{"formula": "wurtzite GaSb", "sg": "#186", "xc": "PBE+D3", "volume of the conventional unit cell [Å³]": 117.2, "number of atoms in the cell": 4, "volume per atom [Å³]": 29.30}
{"formula": "MnLi2N2", "sg": "#164", "xc": "AM05", "volume of the conventional unit cell (5 atoms) [Å³]": 41.35}
{"formula": "Hf2NiGeTe5", "sg": "#164", "xc": "r²SCAN+rVV10", "volume of the conventional unit cell [Å³]": 1933, "number of formula units Z": 8}
{"formula": "FeCo2Cu", "sg": "P4/mmm", "xc": "EAM (force field)", "volume of the conventional unit cell (4 atoms) [Å³]": 45.78, "volume per atom [Å³]": 11.45}
{"formula": "RaGa2H", "sg": "P3m1", "xc": "r²SCAN+rVV10", "volume of the conventional unit cell [Å³]": 90.92, "number of atoms in the cell": 4}
{"formula": "Au3AgO2", "sg": "#166", "xc": "AM05", "volume of the conventional unit cell (hexagonal axes) [Å³]": 311.9, "number of formula units Z": 3}
{"formula": "Bi10Se3", "sg": "#166", "xc": "r²SCAN+rVV10", "volume of the conventional unit cell (hexagonal axes) [Å³]": 1281, "number of atoms in the cell": 39}
{"formula": "Ag2Na", "sg": "#227", "xc": "GGA-PBEsol", "volume of the conventional unit cell (Z = 8) [Å³]": 483.3}
{"formula": "OsMo2Te4", "sg": "#2", "xc": "PET-OMat-S (machine-learned potential)", "volume of the conventional unit cell [Å³]": 363.7, "number of formula units Z": 2, "volume per atom [Å³]": 25.98}
{"formula": "BaHgO2", "sg": "R-3m", "xc": "r2SCAN meta-GGA", "volume of the conventional unit cell (hexagonal axes, 12 atoms) [Å³]": 286.0}
{"formula": "ordered Ge0.25Si0.75", "sg": "#115", "xc": "DFT-LDA", "volume of the conventional unit cell [Å³]": 81.30, "number of atoms in the cell": 4}
{"formula": "V2Zn3O8", "sg": "#166", "xc": "r2SCAN meta-GGA", "volume of the conventional unit cell (hexagonal axes, Z = 3) [Å³]": 430.1}
{"formula": "ordered Zr0.25Ti0.75Si0.75Ge0.25", "sg": "#6", "xc": "PET-MAD-S 1.6 (machine-learned potential)", "volume of the conventional unit cell (8 atoms) [Å³]": 126.9, "volume per atom [Å³]": 15.86}
{"formula": "Al2BaGe2O8", "sg": "#148", "xc": "r2SCAN meta-GGA", "volume of the conventional unit cell (hexagonal axes) [Å³]": 501.5, "number of formula units Z": 3, "volume per atom [Å³]": 12.86}
{"formula": "B1 ScS", "xc": "r2SCAN meta-GGA", "volume of the conventional unit cell [Å³]": 141.6, "number of formula units Z": 4}
{"formula": "Ti2VPd", "sg": "Ama2", "xc": "r2SCAN meta-GGA", "volume of the conventional unit cell [Å³]": 242.1, "number of formula units Z": 4}
{"formula": "Zr2MoSb", "sg": "P4/mmm", "xc": "GGA-PBEsol", "volume of the conventional unit cell (4 atoms) [Å³]": 78.67, "volume per atom [Å³]": 19.67}
{"formula": "NiLa2SiO6", "sg": "#123", "xc": "SevenNet-0 (machine-learned potential)", "volume of the conventional unit cell [Å³]": 113.1, "number of atoms in the cell": 10}
{"formula": "WMoV4O16", "sg": "#5", "xc": "DFT-LDA", "volume of the conventional unit cell [Å³]": 543.3, "number of formula units Z": 2}
{"formula": "SnInCuTe4", "sg": "#74", "xc": "GGA-PBEsol", "volume of the conventional unit cell (28 atoms) [Å³]": 822.1, "volume per atom [Å³]": 29.36}
{"formula": "MoTiN2", "sg": "#164", "xc": "GGA-PBE", "volume of the conventional unit cell [Å³]": 39.51, "number of atoms in the cell": 4}
{"formula": "ZnCsH3", "sg": "#14", "xc": "r2SCAN meta-GGA", "volume of the conventional unit cell [Å³]": 400.4, "number of atoms in the cell": 20, "volume per atom [Å³]": 20.02}
{"formula": "NbBiBa2O6", "sg": "#123", "xc": "GGA-PBE", "volume of the conventional unit cell [Å³]": 161.8, "number of atoms in the cell": 10, "volume per atom [Å³]": 16.18}
{"formula": "Cu2AgMg3", "sg": "#123", "xc": "HSE06 hybrid DFT", "volume of the conventional unit cell [Å³]": 99.92, "number of atoms in the cell": 6, "volume per atom [Å³]": 16.65}